DFT results

We ran r²SCAN on a (3 3 1)-oriented Rh2CoAl surface [Fm-3m] and found that its WF is 4.7 eV. When antimony-121 Mössbauer spectra of Y4SbAsS2 [P2/m] is calculated with r²SCAN, the isomer shift (IS) at the Sb site relative to InSb is 1.66 mm/s, the signed quadrupole coupling constant (QCC) of Sb is -0.93 mm/s, the electric field gradient Vzz at Sb is 2.11 ×10²¹ V/m² and the EFG asymmetry parameter η at the Sb site is 0.28.